First-principles data

Ti2AlN/Cd2SeTe(001) stack by r2SCAN with HSE06 band edges (remark: this method failed a lab check: a barrier's change between two contacts on one III–V crystal; this method failed a lab check: a barrier's change between two nitrides or other such compounds on Si or Ge) => E_c − E_F at the interface -0.243 eV, E_F − E_v at the interface 1.34 eV
NaPrSe2O8 (space group #2), T/K = 300 by DFT-r2SCAN => frequency below which phonons contribute 50% of κ_L in 100 nm grains 49 1/cm
RhSrTeO6 (space group #149) by r2SCAN and HSE06 (remark: signs depend on the cell's orientation) => e14 coefficient -0.03 C m⁻², e22 coefficient -0.18 C m⁻²
Zn9Cu3Ba (space group #12) by DFT-r2SCAN => reflectance at a wavelength of 450 nm 67 %, reflectance at a wavelength of 550 nm 70 %, reflectance at a wavelength of 633 nm 70 %, reflectance at a wavelength of 650 nm 71 %
Au2SiSe3 (space group #36) by rVV10 (remark: doubtful: it relaxed to a cell whose proportions differ from the given one's by over 8%) => bulk modulus B 24 GPa
LuNi7O12 (space group Im-3) by r2SCAN+U => density 7.00 g/cm^3
IGZO (InGaZnO4) (space group #10), Sn–vacancy complex (Sn_In–V_O), ordered alloy by PBE0 => (1+/3+) level relative to the valence band maximum 2.52 eV
Al5NiY (space group #123) by BLYP => cell volume per atom 18.2 Å³/atom